First-principles data

DFT-r2SCAN gives HfTa2C2 [Immm] a lattice parameter a of 3.212 Å, a b-axis length of 4.336 Å and a lattice parameter c of 9.825 Å.
DFT-PBEsol gives MgLa2Co2 [Cmmm] (+1.2% uniaxial strain along [001]) a lattice parameter a of 3.933 Å, a b-axis length of 14.24 Å, a lattice parameter c of 4.087 Å, a theoretical density of 6.093 g cm⁻³, a mean nearest-neighbour distance of 2.672 Å and a shortest Mg nearest-neighbour distance of 3.034 Å.